First-principles data

Task: estimate the LDA result for Pb4H6Cl10Si4 (P-1).
Answer: unit cell volume 543.2 Å³ and number of formula units Z 1

Task: estimate the r²SCAN result for PbThF8 (P-1).
Answer: unit cell volume (Z = 2) 284.4 Å³

Q: What does PBEsol give for In10PN (P2/m)?
A: The unit cell volume is 279.7 Å³ and the number of formula units Z is 1.

Q: What does HSE06 give for Ti2SiGe3 (Amm2)?
A: The unit cell volume (12 atoms) is 185.1 Å³.

Task: estimate the rVV10 result for Ta2Mo2S7Se (P3m1).
Answer: unit cell volume (12 atoms) 236.0 Å³ and volume per atom 19.67 Å³

Task: estimate the PBEsol result for Fe5Al3 (Cmmm).
Answer: cell volume 178.1 Å³ and number of atoms in the cell 16

Task: estimate the PBEsol result for Na4SrCS (P-6m2).
Answer: cell volume V 162.6 Å³ and number of formula units Z 1

Q: What does PET-OMat-S (machine-learned potential) give for CdZn3Se3Te (Pmm2)?
A: The unit-cell volume is 212.7 Å³ and the number of atoms in the cell is 8.

Q: What does PBEsol give for BeCd2Te3 (Cmc21)?
A: The unit cell volume is 702.7 Å³, the number of formula units Z is 4 and the volume per atom is 29.28 Å³.

Task: estimate the r²SCAN result for NaOs2F11 (I4/mcm).
Answer: unit cell volume (Z = 4) 844.5 Å³

Q: What does HSE06+D3(BJ) give for AuF2 (Cmce)?
A: The volume of the conventional unit cell (Z = 4) is 193.8 Å³.

Task: estimate the PBEsol result for BaC2 (P6/mmm).
Answer: volume of the conventional unit cell 36.73 Å³, number of formula units Z 1 and volume per atom 12.24 Å³

Task: estimate the r²SCAN result for LuZn3N3 (P63/mmc).
Answer: conventional cell volume (Z = 2) 168.4 Å³

Q: What does PBEsol give for CaYNi2Ge2 (P-3m1)?
A: The conventional cell volume is 108.9 Å³ and the number of atoms in the cell is 6.

Task: estimate the r2SCAN+rVV10 result for Ag2CaSnSe4 (I-42m).
Answer: volume of the unit cell 459.4 Å³ and number of atoms in the cell 16

Task: estimate the r²SCAN result for YPd2Pt3 (P6/mmm).
Answer: volume of the conventional unit cell 107.3 Å³, number of atoms in the cell 6 and volume per atom 17.89 Å³